First-principles data

At the PBEsol+DMFT level, the (110) surface of iron disilicide (FeSi2) [P4/mmm, No. 123] (film 7.6 angstroms in thickness) shows an electronic specific heat coefficient Cel/T of 5.433 mJ/(mol K²).